Simulation summary

Q: What does r²SCAN+rVV10 give for Mg6ZnAlSbTe7 (space group Pmn21, no. 31)?
A: The E_hull (compound itself excluded from the hull) is 13 meV atom⁻¹.

Q: What does r²SCAN+rVV10 give for Ga3OCl5 (space group P-1)?
A: The E_hull (compound itself excluded from the hull) is 39 meV atom⁻¹.

Q: What does r2SCAN give for Zn4CoMnGe3Te9 (space group Cm)?
A: The E_hull (compound itself excluded from the hull) is 76 meV atom⁻¹.

Task: estimate the HSEsol result for Sr16Zn7PbP16 (space group P1, no. 1) (remark: with spin-orbit coupling).
Answer: E_hull (compound itself excluded from the hull) 36 meV atom⁻¹